Computed values

Calculations on YCuOTe (space group P4/nmm) with r²SCAN yield a rms displacement at 298 K (Y, c) of 0.089 Å, a rms displacement at 298 K (Y, perpendicular to c) of 0.077 Å, a rms displacement at 298 K (Cu, c) of 0.132 Å, a rms displacement at 298 K (Cu, perpendicular to c) of 0.161 Å, a rms displacement at 298 K (O, c) of 0.096 Å and a rms displacement at 298 K (O, perpendicular to c) of 0.077 Å.
Calculations on antimony-site germanium (GeSb) in monoclinic Sr4PSbI2 (space group P2/m) (on 1 of 4 sublattice sites) with r²SCAN yield a lattice constant a of 8.143 Å, a lattice constant b of 4.622 Å, a lattice constant c of 8.350 Å, a mean distance from the doped site to its 6 nearest neighbours of 3.129 Å and a change in volume per atom of -1.000 %.
Calculations on hexagonal chromium(II) sulfide (space group P63/mmc) with PBEsol+DMFT (remark: not the ground state) yield a largest lasting moment of a d shell in the paramagnet of 2.877 μB and a largest instantaneous moment of a d shell of 3.238 μB.
Calculations on tetragonal Mg5GaSn (space group P4/mmm) with r²SCAN yield an electrons per atom (filled shells, Sn 5p) of 4.3 and a band centre from the Fermi level (filled shells, Sn 5p) of -3.00 eV.
With r²SCAN, we obtain for tetragonal SrCa4Ir (space group I4/m) a width of the hyperbolic range of photon energy of 0.00 eV, a chroma C* of 14, a lightness L* of 79, a redness a* of 1, a yellowness b* of 14 and a least plasma energy over polarisations of 2.80 eV.
Calculations on a film of orthorhombic Cs2Se3(010) on cubic NaCl(100) with r²SCAN+rVV10 with HSE06 band edges yield a valence offset (film less substrate) of 3.17 eV and a conduction offset (film less substrate) of -1.88 eV.
With r²SCAN, we obtain for LaAu4Zn2 (space group I4/mmm) a field gradient Vzz (La) of -2.75 ×10²¹ V/m², a field gradient's asymmetry (La) of 0.00, a quadrupole coupling size (La) of 13.7 MHz and a highest NQR line (La) of 2.93 MHz.
With r²SCAN+U, we obtain for CoCO3 (space group Pnma) (at 600 K) a frequency below which heat is carried (50%) of 89 cm-1 and a frequency below which heat is carried (90%) of 228 cm-1.
With r²SCAN+D3(BJ), we obtain for a neutral Y vacancy in BaY3Ru (space group P63/mmc) (30-atom cell) a density of states within about 0.4 eV of the Fermi level of 0.926 states/eV per atom.
Calculations on orthorhombic Ag2CdGeS2Se2 (space group Fmm2) with GW (G0W0 from r²SCAN) yield a theoretical smallest direct gap of 1.124 eV.
Calculations on Ca3Zn2Ge4 (space group C2/m) with r²SCAN+D3(BJ) yield an energy of formation of -0.58 eV/atom.
With r²SCAN, we obtain for CsCl-type AuZn a permittivity at 633 nm (ε1) of -11 and a permittivity at 633 nm (ε2) of 11.